Calculated properties

Formula & Space group & Functional & Result \\
\hline
monoclinic YTiCu3Pd3 & Pm, no. 6 & HSE06 & volume of the conventional unit cell (Z = 1) 123.3 Å³ \\
rock-salt NaBr & - & PBE+D3(BJ) & unit cell volume 208.6 Å³; number of atoms in the cell 8 \\
tetragonal NaB2AsO6 & I41/a, no. 88 & r2SCAN & unit cell volume 1723 Å³; number of atoms in the cell 160 \\
rhombohedral double perovskite Ba2BiSbO6 & - & rMS-RPBEl & unit cell volume (hexagonal axes) 485.2 Å³; number of formula units Z 3 \\